DFT results

At the r²SCAN level, Y2NiRu3 (R-3m) shows a superconducting critical temperature T$_{c}$ at μ* = 0.10 of 1.9 K and a superconducting critical temperature T$_{c}$ at μ* = 0.16 of 0.55 K.
According to r²SCAN, Zr$_{2}$Ga$_{3}$ (Fdd2) has a superconducting critical temperature T$_{c}$ at μ* = 0.10 of 0.40 K and a superconducting critical temperature T$_{c}$ at μ* = 0.16 of 0.00 K.